DFT results

Crystal & Space group & Theory & Result & expt. \\
\hline
Nb (niobium) & - & r²SCAN & convex hull distance ΔE$_{hull}$ 0.0 meV per atom; crystal binding energy relative to isolated atoms 6.43 eV/atom; density of states at the Fermi energy 1.42 per eV per atom; unrenormalized Sommerfeld coefficient γ$_0$ 3.34 mJ/(mol K²); D$_{calc}$ 8.57 g/cm3 & cohesive energy 7.47 eV per atom (sublimation energy), Sommerfeld coefficient 7.79 mJ/(mol K²) (bcc), density 8.57 g/cm³ (cubic, 298 K) \\
orthorhombic Al$_3$Sc$_4$Ge & Pmm2 & r²SCAN & convex hull distance ΔE$_{hull}$ 107 meV per atom; crystal binding energy relative to isolated atoms 4.38 eV/atom; density of states at the Fermi energy 0.76 per eV per atom; unrenormalized Sommerfeld coefficient γ$_0$ 14.32 mJ/(mol K²); D$_{calc}$ 3.36 g/cm3 & - \\
monoclinic Au$_4$Sr$_3$P$_2$ & C2/m & r²SCAN & convex hull distance ΔE$_{hull}$ 23 meV per atom; crystal binding energy relative to isolated atoms 3.81 eV/atom; density of states at the Fermi energy 0.17 per eV per atom; unrenormalized Sommerfeld coefficient γ$_0$ 3.60 mJ/(mol K²); D$_{calc}$ 8.58 g/cm3; energy of formation including the spin-orbit interaction -0.949 eV/atom & - \\
VCrAs2 & #26 & r²SCAN & convex hull distance ΔE$_{hull}$ 0.0 meV per atom; crystal binding energy relative to isolated atoms 4.01 eV/atom; density of states at the Fermi energy 0.11 per eV per atom; unrenormalized Sommerfeld coefficient γ$_0$ 1.08 mJ/(mol K²); D$_{calc}$ 6.41 g/cm3 & - \\
tetragonal PtPdRhTa & I-4m2 & r²SCAN & convex hull distance ΔE$_{hull}$ 39 meV per atom; crystal binding energy relative to isolated atoms 6.42 eV/atom; density of states at the Fermi energy 0.55 per eV per atom; unrenormalized Sommerfeld coefficient γ$_0$ 5.20 mJ/(mol K²); D$_{calc}$ 16.09 g/cm3; energy of formation including the spin-orbit interaction -0.628 eV/atom & - \\
trigonal PbAg$_2$Rb$_3$Cl$_9$ & P-3m1 & r²SCAN+rVV10 & convex hull distance ΔE$_{hull}$ 37 meV per atom; crystal binding energy relative to isolated atoms 3.06 eV/atom; density of states at the Fermi energy 0.35 per eV per atom; unrenormalized Sommerfeld coefficient γ$_0$ 12.2 mJ/(mol K²); D$_{calc}$ 3.92 g/cm3; energy of formation including the spin-orbit interaction -1.462 eV/atom & - \\
orthorhombic Ga$_2$CuBaSi & Imm2 & r²SCAN & convex hull distance ΔE$_{hull}$ 82 meV per atom; crystal binding energy relative to isolated atoms 3.61 eV/atom; density of states at the Fermi energy 0.29 per eV per atom; unrenormalized Sommerfeld coefficient γ$_0$ 3.40 mJ/(mol K²); D$_{calc}$ 5.97 g/cm3 & - \\
monoclinic Y$_4$Sb$_2$AsSe & P2/m & r²SCAN+rVV10 & convex hull distance ΔE$_{hull}$ 23 meV per atom; crystal binding energy relative to isolated atoms 5.28 eV/atom; density of states at the Fermi energy 0.23 per eV per atom; unrenormalized Sommerfeld coefficient γ$_0$ 4.32 mJ/(mol K²); D$_{calc}$ 5.85 g/cm3; energy of formation including the spin-orbit interaction -1.688 eV/atom & - \\
Sr2MgNbO6 & Fm-3m & r²SCAN & convex hull distance ΔE$_{hull}$ 91 meV per atom; crystal binding energy relative to isolated atoms 5.81 eV/atom; density of states at the Fermi energy 0.32 per eV per atom; unrenormalized Sommerfeld coefficient γ$_0$ 7.5 mJ/(mol K²); D$_{calc}$ 5.03 g/cm3 & - \\
hexagonal SnNb$_4$C$_2$Sb & P-6m2 & r²SCAN & convex hull distance ΔE$_{hull}$ 35 meV per atom; crystal binding energy relative to isolated atoms 6.32 eV/atom; density of states at the Fermi energy 0.53 per eV per atom; unrenormalized Sommerfeld coefficient γ$_0$ 10.00 mJ/(mol K²); D$_{calc}$ 8.29 g/cm3; energy of formation including the spin-orbit interaction -0.478 eV/atom & - \\
orthorhombic In$_8$Ir$_2$Sr & Pbam & r²SCAN & convex hull distance ΔE$_{hull}$ 0.0 meV per atom; crystal binding energy relative to isolated atoms 3.58 eV/atom; density of states at the Fermi energy 0.18 per eV per atom; unrenormalized Sommerfeld coefficient γ$_0$ 4.7 mJ/(mol K²); D$_{calc}$ 9.21 g/cm3; energy of formation including the spin-orbit interaction -0.374 eV/atom & - \\
tetragonal MoW$_4$V$_3$ & P4/mmm & r²SCAN & convex hull distance ΔE$_{hull}$ 20 meV per atom; crystal binding energy relative to isolated atoms 6.52 eV/atom; density of states at the Fermi energy 0.53 per eV per atom; unrenormalized Sommerfeld coefficient γ$_0$ 10.00 mJ/(mol K²); D$_{calc}$ 13.84 g/cm3; energy of formation including the spin-orbit interaction -0.078 eV/atom & - \\
tetragonal CuFeYGe$_2$ & I-4m2 & r²SCAN & convex hull distance ΔE$_{hull}$ 32 meV per atom; crystal binding energy relative to isolated atoms 4.57 eV/atom; density of states at the Fermi energy 0.45 per eV per atom; unrenormalized Sommerfeld coefficient γ$_0$ 5.30 mJ/(mol K²); D$_{calc}$ 6.99 g/cm3 & - \\
monoclinic Ga$_9$Ir$_2$ & Pc & r²SCAN & convex hull distance ΔE$_{hull}$ 0.0 meV per atom; crystal binding energy relative to isolated atoms 3.93 eV/atom; density of states at the Fermi energy 0.21 per eV per atom; unrenormalized Sommerfeld coefficient γ$_0$ 5.5 mJ/(mol K²); D$_{calc}$ 9.32 g/cm3; energy of formation including the spin-orbit interaction -0.305 eV/atom & Sommerfeld coefficient 6.9 mJ/(mol K²) (Rh2Ga9 type) \\
hexagonal Rh$_9$La$_2$B$_6$ & P6/mmm & r²SCAN & convex hull distance ΔE$_{hull}$ 0.0 meV per atom; crystal binding energy relative to isolated atoms 6.24 eV/atom; density of states at the Fermi energy 0.22 per eV per atom; unrenormalized Sommerfeld coefficient γ$_0$ 8.8 mJ/(mol K²); D$_{calc}$ 8.94 g/cm3 & - \\
Y3MgIn & Cmcm & r²SCAN & convex hull distance ΔE$_{hull}$ 10 meV per atom; crystal binding energy relative to isolated atoms 3.63 eV/atom; density of states at the Fermi energy 0.60 per eV per atom; unrenormalized Sommerfeld coefficient γ$_0$ 7.05 mJ/(mol K²); D$_{calc}$ 4.77 g/cm3 & - \\